{"formula": "ordered W0.3125Mo0.6875", "sg": "Pm", "xc": "r2SCAN", "plasma energy ħω_p [eV]": 6.97, "root-mean-square Fermi velocity [×10⁵ m/s]": 7.82, "product of resistivity and mean free path [×10⁻¹⁶ Ω m²]": 8.95, "min. plasma freq. [eV]": 6.94, "plasma frequency along the direction where it is highest [eV]": 6.99, "product of bulk resistivity and mean free path (ρ0λ) along the optimal axis [×10⁻¹⁶ Ω m²]": 8.86}
{"formula": "Sn4Na9", "sg": "P63/mmc", "xc": "r2SCAN", "plasma energy ħω_p [eV]": 2.75, "root-mean-square Fermi velocity [×10⁵ m/s]": 5.18, "product of resistivity and mean free path [×10⁻¹⁶ Ω m²]": 34.9, "min. plasma freq. [eV]": 1.46, "plasma frequency along the direction where it is highest [eV]": 3.21, "product of bulk resistivity and mean free path (ρ0λ) along the optimal axis [×10⁻¹⁶ Ω m²]": 26.1}
{"formula": "cubic HgCsCl3", "sg": "Pm-3m", "xc": "r²SCAN+rVV10", "plasma energy ħω_p [eV]": 0.53, "root-mean-square Fermi velocity [×10⁵ m/s]": 2.92, "product of resistivity and mean free path [×10⁻¹⁶ Ω m²]": 662}
{"formula": "CaY2Si2", "sg": "P4/mbm", "xc": "r2SCAN", "plasma energy ħω_p [eV]": 2.08, "root-mean-square Fermi velocity [×10⁵ m/s]": 3.46, "product of resistivity and mean free path [×10⁻¹⁶ Ω m²]": 40.2, "min. plasma freq. [eV]": 2.03, "plasma frequency along the direction where it is highest [eV]": 2.18, "product of bulk resistivity and mean free path (ρ0λ) along the optimal axis [×10⁻¹⁶ Ω m²]": 34.8}
{"formula": "Ni9CoGe2", "sg": "P4/mmm", "xc": "r2SCAN", "plasma energy ħω_p [eV]": 2.73, "root-mean-square Fermi velocity [×10⁵ m/s]": 2.29, "product of resistivity and mean free path [×10⁻¹⁶ Ω m²]": 19.7, "min. plasma freq. [eV]": 2.25, "plasma frequency along the direction where it is highest [eV]": 2.95, "product of bulk resistivity and mean free path (ρ0λ) along the optimal axis [×10⁻¹⁶ Ω m²]": 17.2}
{"formula": "InZnAu6", "sg": "Fmmm", "xc": "r2SCAN", "plasma energy ħω_p [eV]": 8.09, "root-mean-square Fermi velocity [×10⁵ m/s]": 11.7, "product of resistivity and mean free path [×10⁻¹⁶ Ω m²]": 9.13, "min. plasma freq. [eV]": 7.50, "plasma frequency along the direction where it is highest [eV]": 8.39, "product of bulk resistivity and mean free path (ρ0λ) along the optimal axis [×10⁻¹⁶ Ω m²]": 8.66}
{"formula": "Sn3Pt2Sc3", "sg": "P-62m", "xc": "r2SCAN", "plasma energy ħω_p [eV]": 4.34, "root-mean-square Fermi velocity [×10⁵ m/s]": 5.71, "product of resistivity and mean free path [×10⁻¹⁶ Ω m²]": 15.8, "min. plasma freq. [eV]": 3.48, "plasma frequency along the direction where it is highest [eV]": 5.69, "product of bulk resistivity and mean free path (ρ0λ) along the optimal axis [×10⁻¹⁶ Ω m²]": 9.95}
{"formula": "Bi4Pd", "sg": "P4/nbm", "xc": "r²SCAN+rVV10", "plasma energy ħω_p [eV]": 5.30, "root-mean-square Fermi velocity [×10⁵ m/s]": 8.41, "product of resistivity and mean free path [×10⁻¹⁶ Ω m²]": 15.8, "min. plasma freq. [eV]": 5.18, "plasma frequency along the direction where it is highest [eV]": 5.55, "product of bulk resistivity and mean free path (ρ0λ) along the optimal axis [×10⁻¹⁶ Ω m²]": 14.6}